compound  symmetry  method  result
Mn3SnC  Pm-3m  r2SCAN meta-GGA  mean Bader charge (Mn) 0.72 e; mean Bader charge (Sn) -0.48 e; mean Bader charge (C) -1.68 e
SrSnTeSe  Pmm2  r2SCAN+rVV10  field gradient Vzz (Sr) -1.15 ×10²¹ V/m²; field gradient's asymmetry (Sr) 0.48; quadrupole coupling size (Sr) 8.48 MHz; highest NQR line (Sr) 1.39 MHz; field gradient Vzz (Sn) -1.87 ×10²¹ V/m²; field gradient's asymmetry (Sn) 0.85
K2NaCuCl5  Cmc21  r2SCAN+U+rVV10  magnetic moment 0.00 μB per atom
Na₃Rh(NO₂)₆  R-3m  r2SCAN meta-GGA  electron density of states mass 18 m_e; effective density of conduction states at 300 K 1.9e+21 per cm³; distance to the next conduction band 0.00 eV; hole mass 2.6 m_e; hole density of states mass 9.3 m_e; effective density of valence states at 300 K 7.1e+20 per cm³
NaCl-type USb  -  HSE06 hybrid DFT  magnetic moment 1.44 μB per atom
Mn₃Cr₂Nb(PO₄)₆  P1  r2SCAN+U  volume 12.1 Å³ per atom
Sr₂CoNpO₆  P2₁/c  r2SCAN+U  energy above hull 0.0 meV/atom; density 6.92 g/cm³; formation energy with spin-orbit coupling -2.987 eV/atom
CeZrGe₂O₈  I-4m2  r2SCAN meta-GGA  electrons per atom (filled shells, Ge 4s) 0.5; band centre from the valence band top (filled shells, Ge 4s) -6.61 eV; electrons per atom (filled shells, Ge 4p) 0.9; band centre from the valence band top (filled shells, Ge 4p) -3.69 eV; electrons per atom (filled shells, O 2p) 4.9; band centre from the valence band top (filled shells, O 2p) -2.00 eV